Simulation summary

Task: estimate the r2SCAN+U result for rhombohedral B2 Cr1 In1 O6 (R-3).
Answer: shear elastic modulus 96.5 GPa, modulus of elasticity 248 GPa, negative ratio of transverse to axial strain 0.29, theoretical density 4.94 g/cm3, incompressibility K 185 GPa and universal anisotropy index A^U 0.72